DFT results

| compound | case | method | remark | vertical trap level above the valence band edge for q = +3 → +2 [eV] | vertical (Franck–Condon) +3 → +2 transition level below the CBM [eV] | vertical trap level above the valence band edge for q = +2 → +1 [eV] | vertical (Franck–Condon) +2 → +1 transition level below the CBM [eV] | vertical trap level above the valence band edge for q = +1 → +2 [eV] | vertical (Franck–Condon) +1 → +2 transition level below the CBM [eV] |
|---|---|---|---|---|---|---|---|---|---|
| amorphous Al2O3 | interstitial Ni, mean over sites | HSE | this method missed its lab check; a learned potential made the glass | 1.40 | 4.02 | 4.06 | 1.40 | 0.87 | 4.59 |